Computed values

Y2AgAu3Al4 in P-4m2, #115
functional: PBEsol+SOC
electrical resistivity along the a axis at 300 K: 17 micro-ohm cm
ρ (I ∥ c) at 300 K: 36 micro-ohm cm

BaPd4B in Pnma, #62
functional: r2SCAN meta-GGA
electrical resistivity along the a axis at 300 K: 14 micro-ohm cm
300 K resistivity in the b direction: 30 micro-ohm cm
ρ (I ∥ c) at 300 K: 57 micro-ohm cm

Zr4NiP in P4/mcc, #124
functional: r2SCAN meta-GGA
electrical resistivity along the a axis at 300 K: 100 micro-ohm cm
ρ (I ∥ c) at 300 K: 70 micro-ohm cm

LaPd in Cmcm, #63
functional: r2SCAN meta-GGA
electrical resistivity along the a axis at 300 K: 24 micro-ohm cm
300 K resistivity in the b direction: 31 micro-ohm cm
ρ (I ∥ c) at 300 K: 18 micro-ohm cm